At the DFT-PBEsol level, Ba2Mg6Si2Ge in Cm shows a cell volume of 1115 Å³ and a number of atoms in the cell of 44.
At the DFT-PBE level, alpha-Li3Sb shows a volume of the conventional unit cell of 158.0 Å³ and a number of formula units Z of 2.
At the DFT-r2SCAN level, Ag3CdO4 in Pm-3n shows a unit cell volume of 212.0 Å³, a number of atoms in the cell of 16 and a volume per atom of 13.25 Å³.
According to DFT-PBEsol, Zn6Se5O in Pm has a volume of the conventional unit cell of 244.1 Å³ and a number of formula units Z of 1.
At the r2SCAN+rVV10 level, C13H7Cl3O2 in P-1 shows a cell volume V of 602.0 Å³ and a number of formula units Z of 2.
At the optB88-vdW level, ScVSi in P4/nmm shows a unit cell volume of 99.30 Å³ and a number of formula units Z of 2.
At the DFT-PBEsol level, BaPb4Se5 in Immm shows a cell volume V (20 atoms) of 594.7 Å³.
According to DFT-r2SCAN, NbSe3 in P2_1/m has a unit-cell volume of 542.9 Å³ and a number of formula units Z of 6.
At the r2SCAN+D3(BJ) level, TaSn2Pt2S10 in C2/m shows a unit-cell volume (Z = 2) of 625.5 Å³.
According to vdW-DF-cx, VMg3Se4 in P-43m has a unit cell volume (8 atoms) of 222.2 Å³.
At the SevenNet-0 (machine-learned potential) level, TiSi2O6 in C2 shows a conventional cell volume of 285.4 Å³, a number of formula units Z of 2 and a volume per atom of 15.85 Å³.
At the DFT-PBE level, cubic Laves phase TaCo2 shows a unit cell volume of 305.2 Å³ and a number of atoms in the cell of 24.